- rhombohedral strontium uranate: r2SCAN meta-GGA volume of the unit cell (hexagonal axes) 247.0 Å³, number of atoms in the cell 18, volume per atom 13.72 Å³
- Ti8SiC3 (R-3m): r²SCAN+rVV10 volume of the unit cell (hexagonal axes, Z = 3) 529.2 Å³
- cubic Rb₂AgRhCl₆ (rubidium silver rhodium chloride) (Fm-3m): r²SCAN+rVV10 volume of the unit cell 990.0 Å³, number of formula units Z 4, volume per atom 24.75 Å³
- cubic InAl₃Sb₄ (indium aluminum antimonide) (P-43m): PET-OMat-S (machine-learned potential) volume of the unit cell (8 atoms) 253.5 Å³, volume per atom 31.68 Å³
- CsRbCa2Sb2 (P4mm): r2SCAN meta-GGA volume of the unit cell 256.0 Å³, number of atoms in the cell 6
- trigonal K₂Cd₃GeAs₄ (P-3m1): r2SCAN meta-GGA volume of the unit cell 540.4 Å³, number of formula units Z 2, volume per atom 27.02 Å³
- PdRh3Ni4As2P2 (P1): r2SCAN meta-GGA volume of the unit cell 304.4 Å³, number of atoms in the cell 24, volume per atom 12.68 Å³
- orthorhombic Ta₂W₁₅In₂Sb (tantalum tungsten indium antimonide) (Amm2): r2SCAN meta-GGA volume of the unit cell 707.6 Å³, number of atoms in the cell 40
- Cd2Pb3SnS6 (P3m1): r²SCANh volume of the unit cell (12 atoms) 287.6 Å³
- tetragonal Ca₂InO₃Cl (P4/nmm): r²SCAN+D3(BJ) volume of the unit cell 222.1 Å³, number of atoms in the cell 14
- monoclinic Ag₂InGaS₄ (silver indium gallium sulfide) (C2/m): PET-OMAD-S (machine-learned potential) volume of the unit cell (16 atoms) 347.9 Å³
- PtVO4 (Pmc21): r²SCAN+U volume of the unit cell (Z = 2) 135.7 Å³
- cubic antiperovskite Mg₃SbN: r2SCAN meta-GGA volume of the unit cell (Z = 1) 81.65 Å³, volume per atom 16.33 Å³
- monoclinic Sn₃Pb₃Se₂Te₄ (Pm): BEEF-vdW volume of the unit cell (12 atoms) 411.0 Å³
- rhombohedral Pt₃Ag₅ intermetallic (R-3m): HSE06 hybrid DFT volume of the unit cell (hexagonal axes, 24 atoms) 393.7 Å³, volume per atom 16.40 Å³
- monoclinic Y₂Mn₂AlB₂ (yttrium manganese aluminum boride) (C2/c): DFT (PBE) volume of the unit cell 824.9 Å³, number of formula units Z 8
- orthorhombic WCoSi (tungsten cobalt silicide) (Ama2): r2SCAN meta-GGA volume of the unit cell 288.0 Å³, number of formula units Z 8
- triclinic TlSi₂BTe₆ (P1): r²SCAN+rVV10 volume of the unit cell (10 atoms) 305.2 Å³, volume per atom 30.52 Å³
- tetragonal YCo₄Sn₆ intermetallic (I-42m): DFT (PBEsol) volume of the unit cell (22 atoms) 405.4 Å³
- orthorhombic yttrium monosilicide (Cmcm): r2SCAN meta-GGA volume of the unit cell 349.0 Å³, number of formula units Z 8, volume per atom 21.81 Å³
- simple cubic antimony: DFT-LDA volume of the unit cell 28.93 Å³, number of atoms in the cell 1
- tetragonal ZrHfO₄ (zirconium hafnium oxide) (I4₁/a): DFT-LDA volume of the unit cell 257.1 Å³, number of formula units Z 4
- tetragonal In₄PN₂Sb (I-4): DFT (PBEsol) volume of the unit cell 343.2 Å³, number of formula units Z 2, volume per atom 21.45 Å³
- orthorhombic lithium orthotantalate (Pmn2₁): r2SCAN meta-GGA volume of the unit cell 179.8 Å³, number of atoms in the cell 16
- cubic TaCoSi (tantalum cobalt silicide) (F-43m): HSE06 hybrid DFT volume of the unit cell 173.0 Å³, number of atoms in the cell 12, volume per atom 14.42 Å³
- monoclinic Sc₈GeTe₃ (Pm): r2SCAN meta-GGA volume of the unit cell (36 atoms) 834.5 Å³
- TaCoP (Pnma): SOGGA11 volume of the unit cell 158.4 Å³, number of formula units Z 4, volume per atom 13.20 Å³
- monoclinic SnSiO₄ (P2): r2SCAN meta-GGA volume of the unit cell (18 atoms) 312.1 Å³, volume per atom 17.34 Å³
- orthorhombic Y₂Sc₃N₅ (yttrium scandium nitride) (Immm): PET-OMAD-S (machine-learned potential) volume of the unit cell (Z = 2) 248.3 Å³
- monoclinic silica (Cc): non-SCC DFTB (tight binding) volume of the unit cell (Z = 8) 343.3 Å³
- orthorhombic ZrVCo intermetallic (Imma): MACE-MPA-0 (machine-learned potential) volume of the unit cell (Z = 4) 181.5 Å³, volume per atom 15.13 Å³
- V3Mo2 (R-3m): r²SCAN+SOC volume of the unit cell (hexagonal axes) 211.8 Å³, number of formula units Z 3